First-principles data

P2WO6 (space group Cmce) by DFT-LDA → volume of the conventional unit cell 482.1 Å³, number of formula units Z 4
cubic perovskite SnBaO3 by r²SCAN+D3 → cell volume (5 atoms) 69.90 Å³
NaK2SbO4 (space group I-4) by r²SCAN+D3(BJ) → unit-cell volume 282.4 Å³, number of formula units Z 2
TiAl (space group P-3m1) by SCAN → unit cell volume (Z = 2) 66.44 Å³
Al2WNb3B2 (space group P3m1) by PET-OMat-S (machine-learned potential) → unit cell volume 120.2 Å³, number of formula units Z 1
PdRaBaO3 (space group C2/c) by GGA-PBEsol → cell volume (Z = 4) 423.3 Å³, volume per atom 17.64 Å³
PbCs2H4 (space group I4/mmm) by r²SCAN → unit cell volume (14 atoms) 340.0 Å³
h-BN (space group P6_3/mmc) by DFT-LDA → cell volume V 33.85 Å³, number of formula units Z 2
L10 PdPt by r²SCAN → volume of the unit cell 30.10 Å³, number of formula units Z 1
Mo3TaSe2S6 (space group Pmm2) by r²SCAN+rVV10 → cell volume (12 atoms) 228.0 Å³
AlBiBa2O6 (space group P6_3mc) by r²SCAN → cell volume (40 atoms) 551.6 Å³, volume per atom 13.79 Å³
WTaN2 (space group P3m1) by SevenNet-l3i5 (machine-learned potential) → unit-cell volume 50.00 Å³, number of formula units Z 1
Sn8Pb (space group I4/mmm) by HSE → cell volume V (Z = 2) 498.0 Å³, volume per atom 27.67 Å³
24R-SiC (space group R3m) by DFT-LDA → volume of the unit cell (hexagonal axes, Z = 24) 492.9 Å³
Cu3Si2Bi3 (space group P-31m) by r²SCAN+rVV10 → conventional cell volume (Z = 2) 338.4 Å³
CaCu5-type Co5Y by r²SCAN → volume of the conventional unit cell 82.32 Å³, number of atoms in the cell 6
CsNa2PO4 (space group I-42m) by GGA-PBEsol → conventional cell volume 248.7 Å³, number of atoms in the cell 16
HfSiO4 (space group F-43m) by rev-vdW-DF2 → cell volume V (Z = 4) 552.8 Å³, volume per atom 23.03 Å³
PtCr3N (space group P-1) by r²SCAN → unit cell volume (30 atoms) 363.3 Å³
Zn3BeSe3Te (space group Pmm2) by HISS → cell volume 180.4 Å³, number of atoms in the cell 8, volume per atom 22.54 Å³
Ga2InAuLa (space group Imm2) by r²SCAN → unit cell volume (10 atoms) 221.5 Å³
Co2CuTe4 (space group Fd-3m) by r²SCAN → unit-cell volume 1228 Å³, number of atoms in the cell 56
MgSrS2 (space group P4/mmm) by r²SCAN+D4 → unit cell volume (4 atoms) 92.22 Å³
Ag4VO4 (space group I-4) by r²SCAN+rVV10 → unit cell volume (18 atoms) 260.3 Å³
Cd4SSeTe2 (space group I-42m) by r²SCAN → unit cell volume 495.4 Å³, number of atoms in the cell 16
Ir3La2Ge5 (space group Ibam) by r²SCAN → unit cell volume (40 atoms) 758.0 Å³
Zr2Lu2S7 (space group Fd-3m) by r²SCAN → cell volume 2024 Å³, number of atoms in the cell 88, volume per atom 23.00 Å³
CoMoV3Ti3 (space group Fmm2) by r²SCAN → unit cell volume (64 atoms) 917.5 Å³
Mo2NbTi (space group Imm2) by DFT-LDA → volume of the conventional unit cell (Z = 2) 125.2 Å³
NaCl-type KBr by GGA-PBEsol → unit cell volume (8 atoms) 281.8 Å³
Al2CuPSe2 (space group I-4m2) by DFT-LDA → unit cell volume (12 atoms) 246.9 Å³
zincblende InSb by PBE+D3(BJ) → unit-cell volume 278.1 Å³, number of atoms in the cell 8